Within PBEsol, FeCoPt (space group No. 187) is found to have a conventional cell volume (Z = 1) of 37.38 Å³.